Formula; Symmetry; Functional; Remark; Result
monoclinic Ag2CuCoF6; P21/c, no. 14; r2SCAN+U shifted to the HSE06 gap; -; "photon energy at which the direct absorption coefficient reaches 1 μm⁻¹ 3.41 eV; calculated onset–gap separation (E_onset − E_gap) 0.39 eV; photon energy at which the direct absorption coefficient reaches 10 μm⁻¹ 3.93 eV; direct contribution to the absorption coefficient at 589 nm 0.00 per μm; ideal solar cell efficiency for a 0.5 μm thick absorber with direct absorption only 1.7 %"
triclinic C2H6N8O4; P-1, no. 2; r2SCAN+rVV10 shifted to the HSE06 gap; -; "photon energy at which the direct absorption coefficient reaches 1 μm⁻¹ 3.89 eV; calculated onset–gap separation (E_onset − E_gap) 0.04 eV; photon energy at which the direct absorption coefficient reaches 10 μm⁻¹ 4.75 eV; direct contribution to the absorption coefficient at 589 nm 0.00 per μm; ideal solar cell efficiency for a 0.5 μm thick absorber with direct absorption only 0.1 %"
SrSiN2; Cmce; r2SCAN shifted to the HSE06 gap; -; "photon energy at which the direct absorption coefficient reaches 1 μm⁻¹ 4.54 eV; calculated onset–gap separation (E_onset − E_gap) 0.73 eV; photon energy at which the direct absorption coefficient reaches 10 μm⁻¹ 5.24 eV; direct contribution to the absorption coefficient at 589 nm 0.00 per μm; ideal solar cell efficiency for a 0.5 μm thick absorber with direct absorption only 0.0 %"
monoclinic SrInTaO5; C2/c, no. 15; r2SCAN shifted to the HSE06 gap; -; "photon energy at which the direct absorption coefficient reaches 1 μm⁻¹ 4.78 eV; calculated onset–gap separation (E_onset − E_gap) 0.42 eV; photon energy at which the direct absorption coefficient reaches 10 μm⁻¹ 5.34 eV; direct contribution to the absorption coefficient at 589 nm 0.00 per μm; ideal solar cell efficiency for a 0.5 μm thick absorber with direct absorption only 0.0 %"
trigonal Cs2LiIrH6; P-3m1, no. 164; r2SCAN shifted to the HSE06 gap; -; "photon energy at which the direct absorption coefficient reaches 1 μm⁻¹ 4.77 eV; calculated onset–gap separation (E_onset − E_gap) 0.32 eV; photon energy at which the direct absorption coefficient reaches 10 μm⁻¹ 5.74 eV; direct contribution to the absorption coefficient at 589 nm 0.00 per μm; ideal solar cell efficiency for a 0.5 μm thick absorber with direct absorption only 0.0 %"
V2O5; Cc; r2SCAN shifted to the HSE06 gap; -; "photon energy at which the direct absorption coefficient reaches 1 μm⁻¹ 3.25 eV; calculated onset–gap separation (E_onset − E_gap) 0.28 eV; photon energy at which the direct absorption coefficient reaches 10 μm⁻¹ 3.61 eV; direct contribution to the absorption coefficient at 589 nm 0.00 per μm; ideal solar cell efficiency for a 0.5 μm thick absorber with direct absorption only 2.3 %"
ilmenite-type potassium metaantimonate; -; r2SCAN shifted to the HSE06 gap; -; "photon energy at which the direct absorption coefficient reaches 1 μm⁻¹ 5.19 eV; calculated onset–gap separation (E_onset − E_gap) 0.56 eV; photon energy at which the direct absorption coefficient reaches 10 μm⁻¹ 5.45 eV; direct contribution to the absorption coefficient at 589 nm 0.00 per μm; ideal solar cell efficiency for a 0.5 μm thick absorber with direct absorption only 0.0 %"
C9H10ClN3O; P-1; r2SCAN+rVV10 shifted to the HSE06 gap; -; "photon energy at which the direct absorption coefficient reaches 1 μm⁻¹ 4.93 eV; calculated onset–gap separation (E_onset − E_gap) 0.62 eV; photon energy at which the direct absorption coefficient reaches 10 μm⁻¹ 5.19 eV; direct contribution to the absorption coefficient at 589 nm 0.00 per μm; ideal solar cell efficiency for a 0.5 μm thick absorber with direct absorption only 0.0 %"
monoclinic C8H8Br2O2; P21/c, no. 14; r2SCAN+rVV10 shifted to the HSE06 gap; -; "photon energy at which the direct absorption coefficient reaches 1 μm⁻¹ 4.08 eV; calculated onset–gap separation (E_onset − E_gap) 0.00 eV; photon energy at which the direct absorption coefficient reaches 10 μm⁻¹ 4.22 eV; direct contribution to the absorption coefficient at 589 nm 0.00 per μm; ideal solar cell efficiency for a 0.5 μm thick absorber with direct absorption only 0.0 %"
Rb3Mg2SnBr9; P-3m1; r2SCAN+rVV10 shifted to the HSE06 gap; -; "photon energy at which the direct absorption coefficient reaches 1 μm⁻¹ 3.71 eV; calculated onset–gap separation (E_onset − E_gap) 0.61 eV; photon energy at which the direct absorption coefficient reaches 10 μm⁻¹ 3.74 eV; direct contribution to the absorption coefficient at 589 nm 0.00 per μm; ideal solar cell efficiency for a 0.5 μm thick absorber with direct absorption only 0.4 %"
triclinic Nd2MoO4(SeO3)2; P-1, no. 2; r2SCAN shifted to the HSE06 gap; 4f levels left out; "photon energy at which the direct absorption coefficient reaches 1 μm⁻¹ 4.88 eV; calculated onset–gap separation (E_onset − E_gap) 0.36 eV; photon energy at which the direct absorption coefficient reaches 10 μm⁻¹ 5.37 eV; direct contribution to the absorption coefficient at 589 nm 0.00 per μm; ideal solar cell efficiency for a 0.5 μm thick absorber with direct absorption only 0.0 %"
tetragonal RbCaInCl4; I4mm, no. 107; r2SCAN+rVV10 shifted to the HSE06 gap; -; "photon energy at which the direct absorption coefficient reaches 1 μm⁻¹ 4.47 eV; calculated onset–gap separation (E_onset − E_gap) 0.00 eV; photon energy at which the direct absorption coefficient reaches 10 μm⁻¹ 4.54 eV; direct contribution to the absorption coefficient at 589 nm 0.00 per μm; ideal solar cell efficiency for a 0.5 μm thick absorber with direct absorption only 0.0 %"
triclinic C11H11N3O4; P-1, no. 2; r2SCAN+rVV10 shifted to the HSE06 gap; -; "photon energy at which the direct absorption coefficient reaches 1 μm⁻¹ 2.95 eV; calculated onset–gap separation (E_onset − E_gap) 0.03 eV; direct contribution to the absorption coefficient at 589 nm 0.00 per μm; ideal solar cell efficiency for a 0.5 μm thick absorber with direct absorption only 4.3 %"
trigonal IrAsCl2; P3m1, no. 156; r2SCAN shifted to the HSE06 gap with spin–orbit coupling; -; "photon energy at which the direct absorption coefficient reaches 1 μm⁻¹ 2.98 eV; calculated onset–gap separation (E_onset − E_gap) 0.26 eV; photon energy at which the direct absorption coefficient reaches 10 μm⁻¹ 3.26 eV; direct contribution to the absorption coefficient at 589 nm 0.00 per μm; ideal solar cell efficiency for a 0.5 μm thick absorber with direct absorption only 4.6 %"
triclinic C17H23NO4; P1, no. 1; r2SCAN+rVV10 shifted to the HSE06 gap; -; "photon energy at which the direct absorption coefficient reaches 1 μm⁻¹ 5.42 eV; calculated onset–gap separation (E_onset − E_gap) 0.24 eV; photon energy at which the direct absorption coefficient reaches 10 μm⁻¹ 5.77 eV; direct contribution to the absorption coefficient at 589 nm 0.00 per μm; ideal solar cell efficiency for a 0.5 μm thick absorber with direct absorption only 0.0 %"
LaWO4F; C2/m; r2SCAN shifted to the HSE06 gap; -; "photon energy at which the direct absorption coefficient reaches 1 μm⁻¹ 6.23 eV; calculated onset–gap separation (E_onset − E_gap) 0.25 eV; photon energy at which the direct absorption coefficient reaches 10 μm⁻¹ 6.48 eV; direct contribution to the absorption coefficient at 589 nm 0.00 per μm; ideal solar cell efficiency for a 0.5 μm thick absorber with direct absorption only 0.0 %"